First-principles data

Formula	Symmetry	Theory	Result
FeCu5Ga2	P4/mmm	r²SCAN	average net Bader charge per Fe atom 0.28 e; average net Bader charge per Cu atom -0.12 e; average net Bader charge per Ga atom 0.17 e
In2RhCaBa	P4/mmm	r²SCAN	average net Bader charge per Ba atom 1.02 e; average net Bader charge per Ca atom 1.25 e; average net Bader charge per Rh atom -1.37 e; average net Bader charge per In atom -0.45 e
ThRb4O4	C2/m	r²SCAN	average net Bader charge per Rb atom 0.78 e; average net Bader charge per Th atom 2.62 e; average net Bader charge per O atom -1.44 e
GdK3I6	C2	r²SCAN+rVV10	average net Bader charge per K atom 0.83 e; average net Bader charge per Gd atom 1.90 e; average net Bader charge per I atom -0.73 e
RbCsGeBr4	I4mm	r²SCAN+rVV10	average net Bader charge per Cs atom 0.85 e; average net Bader charge per Rb atom 0.87 e; average net Bader charge per Ge atom 0.99 e; average net Bader charge per Br atom -0.68 e
BiTlK2F6	R3	r²SCAN	average net Bader charge per K atom 0.90 e; average net Bader charge per Tl atom 0.87 e; average net Bader charge per Bi atom 2.19 e; average net Bader charge per F atom -0.81 e
Rh2NiO4	I41/amd	r²SCAN+U	average net Bader charge per Ni atom 1.31 e; average net Bader charge per Rh atom 1.37 e; average net Bader charge per O atom -1.01 e
C12H12Ho2N2O16	P-1	r²SCAN+rVV10	average net Bader charge per N atom -1.30 e; average net Bader charge per H atom 0.28 e; average net Bader charge per Ho atom 2.33 e; average net Bader charge per C atom 1.25 e; average net Bader charge per O atom -1.28 e
LaCuGa6	P4/mmm	r²SCAN	average net Bader charge per La atom 1.46 e; average net Bader charge per Cu atom -0.37 e; average net Bader charge per Ga atom -0.18 e
Sr3PdGe3	C2/m	r²SCAN	average net Bader charge per Sr atom 1.35 e; average net Bader charge per Pd atom -0.90 e; average net Bader charge per Ge atom -1.05 e
Sn2Ni3Ba	P63/mmc	r²SCAN	average net Bader charge per Ba atom 1.17 e; average net Bader charge per Ni atom -0.29 e; average net Bader charge per Sn atom -0.14 e
C9H19NO7	P1	r²SCAN+rVV10	average net Bader charge per C atom 0.67 e; average net Bader charge per H atom 0.19 e; average net Bader charge per O atom -1.23 e; average net Bader charge per N atom -1.04 e